Calculated properties

crystal, functional, interfacial energy [J m-2]
CoSn2 in contact with AlGaN2 (000-1), r²SCAN, 1.76
W in contact with GaN (0001), r²SCAN, 2.08